Simulation summary

Compound & Space group & System & Method & γ$_{el}$ [mJ/(mol K²)] \\
\hline
Cu$_{5}$Co$_{3}$ & Fmmm & - & PBEsol+DMFT & 130.08 \\
ZnMn$_{2}$Zr$_{3}$(110) surface & P4/mmm & 6.8 Å film & PBEsol+DMFT & 61.26 \\
Al$_{2}$Pt$_{3}$Ni$_{3}$ & Fmmm & - & PBEsol+DMFT & 35.864 \\
NiRuW$_{2}$ & P4/mmm & - & PBEsol+DMFT & 6.172 \\
Y2RuPt3Si4 & P-4m2 & - & PBEsol+DMFT & 6.99 \\
Ti6Y2N & P-3m1 & at 4.5 GPa & PBEsol+DMFT & 21.483 \\
WC-type ruthenium monoboride (RuB) & - & +2.4% biaxial strain in the (11-20) plane & PBEsol+DMFT & 1.458 \\
Sn$_{5}$AuNi$_{4}$ & P4/mmm & - & PBEsol+DMFT & 15.07 \\
Ni$_{3}$Cu$_{3}$Pt$_{2}$ & Fmmm & - & PBEsol+DMFT & 44.040 \\
TiW$_{3}$ & Pm$\bar{3}$n & - & PBEsol+DMFT & 12.048 \\
chromium diphosphide (CrP2) & - & (100) film, about 7 Å thick, with W for the outermost Cr & PBEsol+DMFT & 2.802 \\
V$_{2}$PtS$_{4}$Se$_{2}$ & C2/m & on the lattice of PtNb2S4Se2 & PBEsol+DMFT & 5.049 \\